{"formula": "orthorhombic ordered Cd0.25Zn0.75Se", "sg": "Amm2, No. 38", "case": "lithium at the zinc position, 2a position (0, 0, 0.5), optimal growth conditions for forming this defect", "xc": "r2SCAN+rVV10 with HSE06 band edges", "formation energy (charge +1, Fermi level at VBM) [eV]": 1.58, "formation energy (charge 0, Fermi level at VBM) [eV]": 0.88, "formation energy (charge -1, Fermi level at VBM) [eV]": 0.94}
{"formula": "Ba3W2O9", "sg": "R-3c", "case": "V on W's site", "xc": "r2SCAN with HSE06 band edges", "remark": "further charges may be stable", "zero-phonon line for electron capture in charge state 0 [eV]": 3.77}
{"formula": "triclinic C6H16F2N4O2", "sg": "P1, No. 1", "xc": "r2SCAN+rVV10", "energy above the convex hull [meV atom⁻¹]": 102, "cohesive energy Ec [eV atom⁻¹]": 4.25, "density ρ [g/cm³]": 1.53}
{"formula": "(210)-oriented cubic Sc3Ta3Ru8Sn2 surface", "sg": "Pm-3m, No. 221", "xc": "r2SCAN+rVV10", "E_surf [J/m^2]": 2.85}